At the MVS level, NdHg [Pm-3m] shows a net magnetization of 1.95 μB/atom.
At the WC level, monoclinic La2FeMoCu2Al10 [C2, No. 5] (remark: doubtful) shows a net magnetization of 0.06 μB/atom.
According to hybrid DFT (HSE06), MnNiS4 [C2/m] has a net magnetization of 0.46 μB/atom.
At the DFT-PBEsol level, monoclinic Co5IrCu2Al6 [Pm, No. 6] shows a net magnetization of 0.40 μB/atom.
According to r2SCAN+rVV10, rhombohedral LiGeS2 [R-3m, No. 166] has a net magnetization of 0.00 μB/atom.
According to DFT (r2SCAN), tetragonal AuZn2 [I4/mmm, No. 139] has a net magnetization of 0.00 μB/atom.
According to r2SCAN+rVV10, rhombohedral Tl3ScPu3S8 [R-3m, No. 166] has a net magnetization of 0.00 μB/atom.
At the TM level, Cu2Cr3TaS8 [R-3m] (spins up-up-down) shows a net magnetization of 0.21 μB/atom.
According to DFT (r2SCAN), rhombohedral CuTi32N28 [R32, No. 155] has a net magnetization of 0.00 μB/atom.
According to hybrid DFT (HSE06), trigonal NdAlSi2 [P-3m1, No. 164] (+2.4% (0001) biaxial strain, out-of-plane dimension fixed) has a net magnetization of 0.78 μB/atom.
According to DFT (r2SCAN), Rb3Ca2PuO6 [C2/m] has a net magnetization of 0.00 μB/atom.
When DyMn2Si2 (I4/mmm) is measured, the saturation moment per atom is 1.31 μB (ThCr2Si2 type, powder, 4.2 K, at 20 kOe, Faraday method). According to hybrid DFT (HSE06), tetragonal DyMn2Si2 [I4/mmm, No. 139] has a net magnetization of 2.58 μB/atom.
At the r2SCAN+U+rVV10 level, trigonal RbSrVCl6 [P312, No. 149] shows a net magnetization of 0.22 μB/atom.
According to DFT (r2SCAN), hexagonal FeCo3 [P63/mmc, No. 194] has a net magnetization of 2.05 μB/atom.
At the r2SCAN+rVV10 level, AgIn4As3 [P-3m1] shows a net magnetization of 0.00 μB/atom.
At the DFT (r2SCAN) level, rhombohedral Ho2Co15Ni2 [R-3m, No. 166] (remark: 4f moments left out) shows a net magnetization of 1.39 μB/atom.
According to DFT (r2SCAN), monoclinic FeHf2ZrN5 [Cm, No. 8] has a net magnetization of 0.00 μB/atom.
According to DFT-PBEsol, monoclinic PdNi6 [C2/m, No. 12] has a net magnetization of 0.61 μB/atom.
According to DFT (r2SCAN), TiCuIn2 [P4/mmm] has a net magnetization of 0.00 μB/atom.
According to DFT (r2SCAN), monoclinic Mn4FeGa [C2/m, No. 12] has a net magnetization of 0.00 μB/atom.
According to r2SCAN+rVV10, orthorhombic HoMoB4 [Pbam, No. 55] (remark: 4f moments left out) has a net magnetization of 0.00 μB/atom.
At the DFT (r2SCAN) level, PuRuB4 [Pbam] shows a net magnetization of 0.00 μB/atom.
According to MS-PBEl, L10 PtMn (+3% biaxial strain parallel to (100)) has a net magnetization of 0.00 μB/atom.
At the DFT (r2SCAN) level, orthorhombic Mn5Ga3Ge2 [Cmcm, No. 63] shows a net magnetization of 0.00 μB/atom.
At the DFT (r2SCAN) level, Ta2Ni9Be [P4/mmm] shows a net magnetization of 0.00 μB/atom.
According to DFT (r2SCAN), monoclinic Mo4Ir5Ge [P21, No. 4] has a net magnetization of 0.00 μB/atom.
At the DFT (r2SCAN) level, Sr2CrRuO6 [Cmc21] shows a net magnetization of 0.00 μB/atom.
At the r2SCAN+U level, CoPd2HfO6 [P-1] shows a net magnetization of 0.00 μB/atom.
According to r2SCAN+rVV10, MnMoF6 [R-3] has a net magnetization of 0.88 μB/atom.
According to DFT (r2SCAN), Cu6GaO8 [Fm-3m] has a net magnetization of 0.07 μB/atom.
According to r2SCAN+U+rVV10, AgMnF4·4H2O [P21/m] has a net magnetization of 0.22 μB/atom.
At the DFT-PBEsol level, cubic Rb3RuH6 [Fm-3m, No. 225] (at 3 gigapascals) shows a net magnetization of 0.10 μB/atom.